DFT results

CsTaBr6 (cesium hexabromotantalate(V)) in F-43m, #216 by r2SCAN+rVV10 => zz component of the Cs electric-field-gradient tensor in its principal axis system 0.00 ×10²¹ V/m², zz component of the Ta electric-field-gradient tensor in its principal axis system 0.00 ×10²¹ V/m², zz component of the Br electric-field-gradient tensor in its principal axis system 19.9 ×10²¹ V/m², asymmetry parameter η of the Br EFG tensor 0.31, magnitude of CQ(Br) 148 MHz, highest-frequency Br NQR line 75.3 MHz
La5IrS4 in I4/m by r2SCAN+rVV10 => zz component of the S electric-field-gradient tensor in its principal axis system -1.27 ×10²¹ V/m², asymmetry parameter η of the S EFG tensor 0.16, magnitude of CQ(S) 2.13 MHz, highest-frequency S NQR line 1.07 MHz
La2RuOsP2O2 in P-4m2, #115 by DFT-r2SCAN => zz component of the La electric-field-gradient tensor in its principal axis system 1.39 ×10²¹ V/m², magnitude of CQ(La) 6.90 MHz, highest-frequency La NQR line 1.46 MHz, zz component of the Ru electric-field-gradient tensor in its principal axis system 6.50 ×10²¹ V/m², asymmetry parameter η of the Ru EFG tensor 0.00
AgPt2S4 in Fd-3m by DFT-r2SCAN => zz component of the Ag electric-field-gradient tensor in its principal axis system 0.00 ×10²¹ V/m², zz component of the S electric-field-gradient tensor in its principal axis system -3.26 ×10²¹ V/m², asymmetry parameter η of the S EFG tensor 0.00, magnitude of CQ(S) 5.48 MHz, highest-frequency S NQR line 2.74 MHz
Li2HfBr6 in P-31c by r2SCAN+rVV10 => zz component of the Hf electric-field-gradient tensor in its principal axis system 0.23 ×10²¹ V/m², asymmetry parameter η of the Hf EFG tensor 0.00, magnitude of CQ(Hf) 19.1 MHz, highest-frequency Hf NQR line 4.10 MHz, zz component of the Br electric-field-gradient tensor in its principal axis system 11.9 ×10²¹ V/m², asymmetry parameter η of the Br EFG tensor 0.07
Mn5As in C2/m, #12 by DFT-r2SCAN => zz component of the As electric-field-gradient tensor in its principal axis system 5.08 ×10²¹ V/m², asymmetry parameter η of the As EFG tensor 0.94, magnitude of CQ(As) 38.2 MHz, highest-frequency As NQR line 21.7 MHz
K2UO2Br4 in C2/m, #12 by r2SCAN+rVV10 => zz component of the O electric-field-gradient tensor in its principal axis system -0.21 ×10²¹ V/m², asymmetry parameter η of the O EFG tensor 0.70, magnitude of CQ(O) 0.128 MHz, highest-frequency O NQR line 0.036 MHz, zz component of the Br electric-field-gradient tensor in its principal axis system -12.5 ×10²¹ V/m², asymmetry parameter η of the Br EFG tensor 0.65
TlAgZrTeSeS in P21/m by r2SCAN+rVV10 => zz component of the S electric-field-gradient tensor in its principal axis system -1.72 ×10²¹ V/m², asymmetry parameter η of the S EFG tensor 0.43, magnitude of CQ(S) 2.89 MHz, highest-frequency S NQR line 1.49 MHz
Ti2IrGa in Cmmm, #65 by DFT-r2SCAN => zz component of the Ti electric-field-gradient tensor in its principal axis system 3.11 ×10²¹ V/m², asymmetry parameter η of the Ti EFG tensor 0.68, magnitude of CQ(Ti) 18.6 MHz, highest-frequency Ti NQR line 3.79 MHz, zz component of the Ga electric-field-gradient tensor in its principal axis system -6.74 ×10²¹ V/m², asymmetry parameter η of the Ga EFG tensor 0.82
HfMn6Ga2Sn4 in P6/mmm, #191 by DFT-r2SCAN => zz component of the Hf electric-field-gradient tensor in its principal axis system -8.27 ×10²¹ V/m², asymmetry parameter η of the Hf EFG tensor 0.00, magnitude of CQ(Hf) 674 MHz, highest-frequency Hf NQR line 144 MHz, zz component of the Mn electric-field-gradient tensor in its principal axis system -3.51 ×10²¹ V/m², asymmetry parameter η of the Mn EFG tensor 0.01
ZrCo4Pd in F-43m, #216 by DFT-r2SCAN => zz component of the Zr electric-field-gradient tensor in its principal axis system 0.00 ×10²¹ V/m², zz component of the Co electric-field-gradient tensor in its principal axis system -3.99 ×10²¹ V/m², asymmetry parameter η of the Co EFG tensor 0.00, magnitude of CQ(Co) 40.6 MHz, highest-frequency Co NQR line 8.69 MHz, zz component of the Pd electric-field-gradient tensor in its principal axis system 0.00 ×10²¹ V/m²
C17H13ClN2O in P-1 by r2SCAN+rVV10 => zz component of the O electric-field-gradient tensor in its principal axis system 20.3 ×10²¹ V/m², asymmetry parameter η of the O EFG tensor 0.71, magnitude of CQ(O) 12.6 MHz, highest-frequency O NQR line 3.49 MHz, zz component of the Cl electric-field-gradient tensor in its principal axis system 34.9 ×10²¹ V/m², asymmetry parameter η of the Cl EFG tensor 0.11
MgZnMnF6 in P-31c, #163 by r2SCAN+U => zz component of the F electric-field-gradient tensor in its principal axis system -6.41 ×10²¹ V/m², asymmetry parameter η of the F EFG tensor 0.76
NiPdS2 in P-4m2, #115 by DFT-r2SCAN => zz component of the Ni electric-field-gradient tensor in its principal axis system -11.2 ×10²¹ V/m², asymmetry parameter η of the Ni EFG tensor 0.02, magnitude of CQ(Ni) 43.9 MHz, highest-frequency Ni NQR line 21.9 MHz
ErScS3 in Pnma, #62 by DFT-r2SCAN => zz component of the Sc electric-field-gradient tensor in its principal axis system -1.59 ×10²¹ V/m², asymmetry parameter η of the Sc EFG tensor 0.37, magnitude of CQ(Sc) 8.44 MHz, highest-frequency Sc NQR line 1.78 MHz
MgZr2Al3 in R-3m, #166 by DFT-r2SCAN => zz component of the Mg electric-field-gradient tensor in its principal axis system 0.45 ×10²¹ V/m², asymmetry parameter η of the Mg EFG tensor 0.00, magnitude of CQ(Mg) 2.18 MHz, highest-frequency Mg NQR line 0.654 MHz, zz component of the Zr electric-field-gradient tensor in its principal axis system -1.29 ×10²¹ V/m², asymmetry parameter η of the Zr EFG tensor 0.00
Li2CrO4·2H2O in P212121 by DFT-r2SCAN => zz component of the Cr electric-field-gradient tensor in its principal axis system -0.74 ×10²¹ V/m², asymmetry parameter η of the Cr EFG tensor 0.88, magnitude of CQ(Cr) 2.68 MHz, highest-frequency Cr NQR line 1.51 MHz
WTeCl9 in P-1, #2 by r2SCAN+U+rVV10 => zz component of the W electric-field-gradient tensor in its principal axis system 22.1 ×10²¹ V/m², asymmetry parameter η of the W EFG tensor 0.95, zz component of the Te electric-field-gradient tensor in its principal axis system -27.5 ×10²¹ V/m², asymmetry parameter η of the Te EFG tensor 0.05
Ba3MnThS6 in R-3c by r2SCAN+rVV10 => zz component of the Ba electric-field-gradient tensor in its principal axis system 5.35 ×10²¹ V/m², asymmetry parameter η of the Ba EFG tensor 0.08, magnitude of CQ(Ba) 30.5 MHz, highest-frequency Ba NQR line 15.3 MHz, zz component of the Mn electric-field-gradient tensor in its principal axis system -0.61 ×10²¹ V/m², asymmetry parameter η of the Mn EFG tensor 0.01
Sc12Cu6In in Im-3, #204 by DFT-r2SCAN => zz component of the Sc electric-field-gradient tensor in its principal axis system -1.43 ×10²¹ V/m², asymmetry parameter η of the Sc EFG tensor 0.50, magnitude of CQ(Sc) 7.61 MHz, highest-frequency Sc NQR line 1.59 MHz, zz component of the Cu electric-field-gradient tensor in its principal axis system 7.56 ×10²¹ V/m², asymmetry parameter η of the Cu EFG tensor 0.95
Ti3NbC2 in R-3m by DFT-r2SCAN => zz component of the Ti electric-field-gradient tensor in its principal axis system 0.91 ×10²¹ V/m², asymmetry parameter η of the Ti EFG tensor 0.17, magnitude of CQ(Ti) 5.42 MHz, highest-frequency Ti NQR line 1.16 MHz, zz component of the Nb electric-field-gradient tensor in its principal axis system -0.22 ×10²¹ V/m², asymmetry parameter η of the Nb EFG tensor 0.00
CsCu2TaS4 in Ama2, #40 by r2SCAN+rVV10 => zz component of the Cs electric-field-gradient tensor in its principal axis system -2.45 ×10²¹ V/m², asymmetry parameter η of the Cs EFG tensor 0.68, magnitude of CQ(Cs) 0.203 MHz, highest-frequency Cs NQR line 0.041 MHz, zz component of the Ta electric-field-gradient tensor in its principal axis system -10.6 ×10²¹ V/m², asymmetry parameter η of the Ta EFG tensor 0.18
Ba2Zn5Ge in Cmcm, #63 by DFT-r2SCAN => zz component of the Ge electric-field-gradient tensor in its principal axis system -5.49 ×10²¹ V/m², asymmetry parameter η of the Ge EFG tensor 0.26, magnitude of CQ(Ge) 26.0 MHz, highest-frequency Ge NQR line 4.32 MHz
MnPtAl in P6_3/mmc, #194 by DFT-r2SCAN => zz component of the Mn electric-field-gradient tensor in its principal axis system -1.80 ×10²¹ V/m², asymmetry parameter η of the Mn EFG tensor 0.01, magnitude of CQ(Mn) 14.4 MHz, highest-frequency Mn NQR line 4.31 MHz, zz component of the Al electric-field-gradient tensor in its principal axis system 3.20 ×10²¹ V/m², asymmetry parameter η of the Al EFG tensor 0.00